Calculated properties

Q: What does r2SCAN with HSE06 band edges give for a H interstitial defect (H(i)) in Hg1 Na2 O2 (I4/mmm) (in the growth that favours it most) (remark: further charges may be stable)?
A: The ΔE_f(q = +1) with the Fermi energy at the VBM is -0.75 eV and the ΔE_f(q = -1) with the Fermi energy at the VBM is 4.06 eV.

Q: What does HSE06 give for Be1 P1 Rb1 (P6_3/mmc)?
A: The formation energy is -0.4 eV per atom.

Q: What does r²SCAN give for Cd1 S4 Se2 Zn5 (P3m1) (+1.12% shear strain between [11-20] and [1-100])?
A: The lowest q = 0 optical phonon frequency ν_opt (minus sign if imaginary) is 29.41 cm⁻¹.

Task: estimate the r²SCAN result for Ni15 Sb4 V1 (P4/mmm).
Answer: theoretical bandgap 0.0 eV

Task: estimate the r²SCAN result for F6 Ho1 K1 Rb2 (P2_1/c).
Answer: dimensionless Fröhlich coupling strength for electrons 5.85, Fröhlich coupling constant α for holes 38.1 and effective longitudinal optical phonon frequency 31 meV

Q: What does r2SCAN + spin-orbit coupling give for p-type carriers in B2 Mg1 Ni3 (P6_422) (remark: The undoped crystal's own electrons and holes change the coefficient by 10 μV/K or more up to 10²¹ per cm³ at 300 K, up to 10²¹ at 600 K and up to 10²¹ at 900 K, and the second set's often at heavier doping and lower temperature too. Those values hang on the overlap, and on giving electrons and holes the same relaxation time. r2SCAN can close a real gap)?
A: The thermopower S with 1e+18 carriers/cm³ at 300 K is 28 uV/K, the thermopower S with 1e+19 carriers/cm³ at 300 K is 28 uV/K, the thermopower S with 1e+20 carriers/cm³ at 300 K is 30 uV/K and the thermopower S with 1e+21 carriers/cm³ at 300 K is 42 uV/K.

Q: What does r²SCAN give for Cr6 Ti1 V5 (Immm)?
A: The first-neighbor distance r(V–Cr) is 2.55 Å and the first-neighbor distance r(Ti–Cr) is 2.61 Å.

Task: estimate the r2SCAN with HSE06 band edges result for P on Si's site in FeSi2 (Cmce) (site 16g at 0.13 0.23 0.45, in the growth that favours it most) (remark: further charges may be stable).
Answer: ΔE_f(q = +1) with the Fermi energy at the VBM -0.20 eV and ΔE_f(q = 0) with the Fermi energy at the VBM 1.26 eV

Task: estimate the r2SCAN+rVV10 with HSE06 band edges result for the NdZn (100)/Zn2V2O7 (110) interface (remark: this method failed a lab check: a barrier's change between two metals on one substrate; 4f levels left out).
Answer: barrier height Φ_Bn 0.210 eV and barrier height Φ_Bp 3.24 eV

Task: estimate the r²SCAN result for amorphous Fe66P22B12 (remark: a learned potential made the glass).
Answer: harmonic phonon specific heat at 100 K 0.245 J/g·K, harmonic phonon specific heat at 150 K 0.348 J/g·K, harmonic phonon specific heat at 200 K 0.411 J/g·K, harmonic phonon specific heat at 250 K 0.451 J/g·K, harmonic phonon specific heat at 300 K 0.477 J/g·K and harmonic phonon specific heat at 400 K 0.507 J/g·K

Task: estimate the HSE06 result for In3 N4 Y1 (P-43m).
Answer: theoretical bandgap 1.6 eV

Task: estimate the r²SCAN result for Hf1 Si3 (Pmma).
Answer: volume 18 Å3/atom